Computed values

At the DFT-PBEsol level, trigonal CdHgS2 (#156) shows a conventional cell volume of 100.7 Å³ and a number of formula units Z of 1. According to r²SCAN0, monoclinic Pt5Se4 (#14) has a conventional cell volume (Z = 2) of 329.6 Å³ and a volume per atom of 18.31 Å³. At the r²SCAN+rVV10 level, wurtzite MgTe (P63mc) shows a conventional cell volume of 133.7 Å³ and a number of formula units Z of 2. At the MACE-MPA-0 (machine-learned potential) level, monoclinic In6NPAs4 (#6) shows a conventional cell volume of 316.1 Å³ and a number of atoms in the cell of 12. At the DFT-r2SCAN level, orthorhombic Al3P2As (#44) shows a conventional cell volume of 254.9 Å³ and a number of formula units Z of 2. At the PET-OMAD-S (machine-learned potential) level, tetragonal BaMnNiP2 (#119) shows a conventional cell volume (Z = 2) of 177.3 Å³. According to DFT-r2SCAN, tetragonal MgSnP2 (#122) has a conventional cell volume of 399.0 Å³ and a number of atoms in the cell of 16. At the DFT-PBEsol level, orthorhombic TaV3Ir2Co4 (#31) shows a conventional cell volume of 246.7 Å³ and a number of formula units Z of 2. According to DFT-PBE, trigonal In2GaAl3P5N (#157) has a conventional cell volume of 243.8 Å³ and a number of atoms in the cell of 12. At the PET-MAD-S 1.6 (machine-learned potential) level, tetragonal Li2InSbSe4 (#119) shows a conventional cell volume of 356.6 Å³ and a number of atoms in the cell of 16. At the DFT-PBEsol level, tetragonal RuCuAl2 (#123) shows a conventional cell volume (4 atoms) of 52.28 Å³. According to r²SCAN+D3(BJ), triclinic Al2SeSH2 (#1) has a conventional cell volume (Z = 2) of 239.5 Å³. According to r²SCAN+rVV10, monoclinic RaBaPo2Te2 (#5) has a conventional cell volume of 497.6 Å³ and a number of atoms in the cell of 12. According to DFT-r2SCAN, hexagonal TiMn6Sn4As2 (#191) has a conventional cell volume (Z = 1) of 235.2 Å³. At the SCAN level, A15 Nb3Pb shows a conventional cell volume (8 atoms) of 151.9 Å³. At the PET-OMAD-S (machine-learned potential) level, cubic In2AgZn (#225) shows a conventional cell volume (Z = 4) of 323.0 Å³.